Q: What does HISS give for Sc$_2$ZrNiCu$_2$Ga$_3$ [Imm2] (remark: doubtful: it includes the strain energy of another functional's geometry)?
A: The configurational energy (Amm2 ordering taken as zero) is -1.582 meV per atom.